Q: What does r2SCAN+U give for Li2AgNiF6 (space group P1, No. 1)?
A: The effective hole mass at 14 degrees from the direction perpendicular to the a–c plane is 1.3 m0, the effective mass of holes at 15° to the c-axis is 5.4 m0 and the valence-band hole effective mass at an angle of 7° to a is 8.4 m0.